First-principles data

| Formula | Space group | Theory | Remark | Result |
|---|---|---|---|---|
| IrCuAl₂ | Cmme | DFT (r2SCAN) | - | cell volume V 212.6 Å³; number of atoms in the cell 16 |
| Tl₃AsSeS₂ | Cm | DFT (r2SCAN) | - | cell volume V 400.0 Å³; number of formula units Z 2 |
| Na2HfWO6 | R-3 | DFT-LDA | - | cell volume (hexagonal axes, 30 atoms) 348.3 Å³ |
| LiIn₂AsTe₂ | P-4m2 | r2SCAN+rVV10 | - | cell volume V (12 atoms) 370.7 Å³ |
| ZnGa₂Se₄ | P-42m | r2SCAN+D3(BJ) | - | unit-cell volume (Z = 1) 164.9 Å³ |
| LuPdPb | P-62m | DFT (r2SCAN) | - | volume of the unit cell 195.7 Å³; number of atoms in the cell 9 |
| Zr₃Ti₂Al₃ | P6₃/mcm | DFT (r2SCAN) | - | unit cell volume (Z = 2) 307.4 Å³; volume per atom 19.21 Å³ |
| Ag₄IrPtNi₂Al₈ | Fmm2 | DFT (PBEsol) | - | unit-cell volume (Z = 4) 938.7 Å³ |
| SiTe₂ | P-3m1 | DFT-LDA | - | volume of the conventional unit cell (Z = 1) 80.43 Å³; volume per atom 26.81 Å³ |
| Hf₃Pd₃Al₂ | P6₃/mcm | DFT (r2SCAN) | - | unit-cell volume 278.7 Å³; number of formula units Z 2; volume per atom 17.42 Å³ |
| YZnAsO | P63mc | r2SCAN+rVV10 | - | unit cell volume 140.2 Å³; number of formula units Z 2; volume per atom 17.52 Å³ |
| PbIrF₆ | R-3 | SevenNet-l3i5 (machine-learned potential) | doubtful: it relaxed to a cell whose proportions differ from the given one's by over 8% | unit-cell volume (hexagonal axes, 24 atoms) 441.4 Å³; volume per atom 18.39 Å³ |
| AuGeTe₄ | C2/m | rev-vdW-DF2 | - | cell volume (12 atoms) 334.5 Å³ |
| GeSi11C12 | P31m | DFT (r2SCAN) | - | volume of the conventional unit cell 251.0 Å³; number of atoms in the cell 24 |
| Cd₄Cu₄As₃P | I4mm | DFT (r2SCAN) | - | volume of the unit cell 420.3 Å³; number of formula units Z 2 |
| nitratine (NaNO₃) | - | r2SCAN+rVV10 | - | unit cell volume (hexagonal axes, Z = 6) 355.2 Å³; volume per atom 11.84 Å³ |
| MgHg2Te3 | Imm2 | PET-OMat-S (machine-learned potential) | - | cell volume 432.6 Å³; number of atoms in the cell 12 |
| Li₂SiO₃ | Cmc2₁ | DFT-LDA | - | conventional cell volume 225.8 Å³; number of atoms in the cell 24; volume per atom 9.409 Å³ |
| Ti5MnRh4 | P4/mmm | hybrid DFT (HSE06) | - | cell volume 142.8 Å³; number of atoms in the cell 10 |
| TlCoFeF₆ | P-1 | r2SCAN+U | - | volume of the unit cell 285.7 Å³; number of atoms in the cell 18 |
| ordered Ge₀.₆₂₅Si₀.₃₇₅ | Pm | DFT (PBEsol) | - | cell volume V 172.7 Å³; number of atoms in the cell 8; volume per atom 21.59 Å³ |
| ordered Hg₀.₁₂₅Zn₀.₈₇₅S₀.₈₇₅Se₀.₁₂₅ | P3m1 | DFT (PBEsol) | - | cell volume V (16 atoms) 324.4 Å³ |
| tetragonal CuI | - | r2SCAN+rVV10 | - | unit-cell volume (Z = 2) 104.4 Å³ |
| W₃Mo₆Mn₂Cr | Imm2 | MACE-MPA-0 (machine-learned potential) | - | unit cell volume 356.5 Å³; number of atoms in the cell 24 |